First-principles data

HSE06 hybrid DFT run on Tl6WO12 (space group R-3) finished: calculated min. direct gap = 1.37 eV, calculated energy gap including spin-orbit interaction = 1.35 eV
DFT (PBEsol) run on TiNbSiC (space group P-6m2) finished: electrical resistivity at 300 K = 26.3 micro-ohm cm
r2SCAN meta-GGA run on Sc3Au (space group Pnma) finished: crystal density = 6.26 g/cm^3, formation energy ΔE_cp relative to the most competing phases = 31 meV/atom, energy of cohesion = 4.37 eV atom⁻¹, electronic density of states at the Fermi level N(E_F) = 0.26 per eV per atom
r2SCAN+rVV10 with HSE06 band edges run on orthorhombic GeS (space group Pnma), Al on Ge's site finished: ZPL energy for hole capture by the -1 charge state = 0.96 eV, relaxation energy for hole capture in charge state -1 = 0.42 eV, average phonon energy for hole capture in charge state -1 = 21 meV, lower bound on the Huang–Rhys factor S for hole capture in charge state -1 = 19.6, classical hole capture barrier from the configuration coordinate diagram (initial charge -1) = 0.18 eV, luminescence band maximum for radiative capture of a hole by the defect with charge -1 = 0.54 eV
r2SCAN+U run on MnF2 (space group Pbcn) finished: shear modulus of elasticity = 25 GPa, Young's modulus E = 69 GPa; vs observed: MnF2 (rutile, P42/mnm): shear modulus = 29.99 GPa (293 K, Hill average of single-crystal constants, pulse ultrasonic)
HSE06 hybrid DFT run on Ag2GaAsSe4 (space group I-4) finished: calculated energy gap = 1.44 eV
r2SCAN meta-GGA run on VNi3Pt3 (space group P6_3/m) finished: total magnetic moment per atom = 0.29 μB/atom
r2SCAN meta-GGA run on InSnSb (space group P3m1) finished: electrical resistivity at 300 K = 20.0 micro-ohm cm
r2SCAN+rVV10 run on CaYAuTe2Se (space group Cmcm) finished: average volume per atom = 26.9 Å^3/atom
r2SCAN meta-GGA run on CoNi8Cu2 (space group C2/m) finished: principal component of the electric field gradient at the cobalt site = -3.03 ×10²¹ V/m², η_Q(Co) = 0.98, abs(C_Q) for Co = 30.7 MHz, highest Co NQR frequency = 5.90 MHz, principal component of the electric field gradient at the copper site = 0.37 ×10²¹ V/m², η_Q(Cu) = 0.80
r2SCAN meta-GGA run on MgHf2CoIr2Al2 (space group P-4m2) finished: principal component of the electric field gradient at the magnesium site = 0.24 ×10²¹ V/m², η_Q(Mg) = 0.00, abs(C_Q) for Mg = 1.16 MHz, highest Mg NQR frequency = 0.349 MHz, η_Q(Hf) = 0.72
r2SCAN+rVV10 run on TaS4 (space group C2/c) finished: second-order elastic constant C44 = 9.3 GPa, second-order elastic constant C55 = 30.1 GPa, second-order elastic constant C66 = 8.0 GPa, second-order elastic constant C15 = 43.6 GPa, second-order elastic constant C25 = -0.3 GPa, second-order elastic constant C35 = 11.8 GPa
r2SCAN meta-GGA run on PrRu2Ge2 (space group I4/mmm) (remark: 4f levels left out) finished: calculated energy gap = 0.00 eV
r2SCAN meta-GGA run on anatase TiO2, Co_i migration, charge state +3, unpaired electrons: 2 finished: migration energy (E_m) for three-dimensional transport = 0.91 eV
HSE06 hybrid DFT run on Na2HgGeO4 (space group Pmn2_1) finished: calculated energy gap = 2.84 eV
r2SCAN meta-GGA run on CuAlHfS4 (space group Imma), at 300 K finished: lattice contribution to the thermal conductivity along a within one grain of size 100 nm = 2.3 W/m·K, κ_L along b in a single 100 nm grain = 2.4 W/m·K, lattice contribution to the thermal conductivity along c within one grain of size 100 nm = 1.6 W/m·K
AM05 run on CsCaSbCl6 (space group P312), neutral V_Cl, 27-atom supercell, referenced to the pure elements finished: E_form = 2.86 eV
r2SCAN+rVV10 run on TeSe2 (space group C2), calculated at 600 K finished: median MFP of heat-carrying phonons = 8.2 nm, v_median of heat-carrying phonons = 1.8 km/s, median τ_ph (heat carriers) = 4.4 ps
a dielectric-dependent hybrid + SOC run on Pb0.5Ca0.5TiO3–LaSc0.75Al0.25O3 heterointerface, strained to Pb0.5Ca0.5TiO3 (001) finished: VBM of the first layer relative to the second layer = 1.440 eV, calculated band gap of the first layer = 2.221 eV, calculated band gap of the second layer = 6.263 eV
r2SCAN meta-GGA run on MgPdTeO6 (space group P321) finished: average volume per atom = 10.7 Å^3/atom
r2SCAN+U+rVV10 run on RbWOBr4 (space group C2/m) finished: average Rb Bader charge = 0.83 e, average W Bader charge = 2.37 e, average O Bader charge = -1.13 e, average Br Bader charge = -0.52 e
r2SCAN meta-GGA run on YBeSiN3 (space group Cc) finished: bulk modulus B_0 = 148 GPa
r2SCAN+rVV10 run on Rb6CaTe4 (space group P6_3mc) finished: principal component of the electric field gradient at the calcium site = 0.33 ×10²¹ V/m², η_Q(Ca) = 0.00, abs(C_Q) for Ca = 0.329 MHz, highest Ca NQR frequency = 0.071 MHz
r2SCAN+rVV10 run on Ra4TeI5 (space group Immm) finished: Re(ε) at 633 nm = 2.7, imaginary permittivity ε″ at 633 nm = 0.33